GaAlN₂ (#31) was studied in r2SCAN meta-GGA, where its unit cell volume equals 87.08 Å³ and its number of formula units Z equals 2. rock-salt NaCl (Fm-3m) was studied in GGA-PBEsol, where its unit cell volume equals 176.4 Å³ and its number of formula units Z equals 4. CaNiSi₂ (#194) was studied in SOGGA, where its unit cell volume equals 133.6 Å³ and its number of atoms in the cell equals 8. Mn5ZnGa2 (I4/mmm) was studied in r2SCAN meta-GGA, where its unit cell volume equals 221.9 Å³ and its number of formula units Z equals 2. Ba₂SnO₂Te₂ (#11) was studied in r2SCAN meta-GGA, where its unit cell volume (Z = 2) equals 472.9 Å³ and its volume per atom equals 33.78 Å³. TiGaAl₂As₄ (#115) was studied in rVV10, where its unit cell volume (Z = 1) equals 194.4 Å³. CoNiSi₂ (#25) was studied in SevenNet-0 (machine-learned potential), where its unit cell volume equals 46.79 Å³, its number of formula units Z equals 1 and its volume per atom equals 11.70 Å³. Within PBE+D3(BJ), As₂STe₂ (#160) is found to have a unit cell volume (hexagonal axes) of 360.7 Å³ and a number of atoms in the cell of 15. half-Heusler LuPtBi (F-43m) was studied in revPBE+D3, where its unit cell volume (12 atoms) equals 283.1 Å³. Within HSE06 hybrid DFT, Pb₄CdTe₅ (#12) is found to have a unit cell volume (20 atoms) of 663.8 Å³. Ti₂MoPt (#225) was studied in r2SCAN meta-GGA, where its unit cell volume (Z = 4) equals 245.1 Å³ and its volume per atom equals 15.32 Å³. Within HSE06 hybrid DFT, MnHgCl2 (C2/m) is found to have a unit cell volume of 248.8 Å³ and a number of atoms in the cell of 8. NaCuF₂ (#123) was studied in PBE+D3(BJ), where its unit cell volume equals 47.65 Å³, its number of formula units Z equals 1 and its volume per atom equals 11.91 Å³. CSi₃ (#160) was studied in Tersoff (force field), where its unit cell volume (hexagonal axes) equals 173.1 Å³ and its number of formula units Z equals 3. Within r2SCAN meta-GGA, Sc₂O (#224) is found to have a unit cell volume (6 atoms) of 111.2 Å³. hexagonal Lu₂O₃ was studied in GGA-PBEsol, where its unit cell volume (5 atoms) equals 62.87 Å³ and its volume per atom equals 12.57 Å³.